* MgGa2S4 (magnesium gallium sulfide) (C2/c), (110) slab, terminated by S (out of GaS), with Ga (out of GaS), S (out of GaS), Ga (out of GaS) and S beneath, from the bulk band edges: r²SCAN surface electron affinity 3.8 eV
* Bi2ZnFr4 (C2221): r2SCAN+rVV10 ⟨q_Bader⟩(Fr) 0.66 e, ⟨q_Bader⟩(Zn) -0.11 e, ⟨q_Bader⟩(Bi) -1.27 e